Simulation summary

Calculations on AgGaCr4Se8 in F-43m with r²SCAN yield a magnetic moment of 0.86 μB per atom.
With HSEsol, we obtain for Zn7Sn8BiAs16 in P1 a magnetic moment of 0.00 μB per atom.
With r2SCAN+U, we obtain for triclinic CuSnS₂O₈ in P1̄, no. 2 a magnetic moment of 0.00 μB per atom.
With r²SCAN, we obtain for cubic InNi₃H in Pm3̄m, no. 221 a magnetic moment of 0.00 μB per atom.
Calculations on monoclinic CuLa₂S₄ in P2₁/c, no. 14 with r2SCAN+rVV10 yield a magnetic moment of 0.00 μB per atom.
Calculations on trigonal AlLaSi₂ in P3̄m1, no. 164 with r²SCAN yield a magnetic moment of 0.00 μB per atom.
With EV93, we obtain for AlB2-type MnB2 in P6/mmm (+0.75% uniaxial strain along [1-100]) a magnetic moment of 0.00 μB per atom. Measurements on unstrained MnB2 (P6/mmm) find a saturation moment per atom of 0.19 μB (per Mn atom, corrected for Mn3B4 impurity).
Calculations on Cs2GeSi in I-4c2 with r²SCAN yield a magnetic moment of 0.00 μB per atom.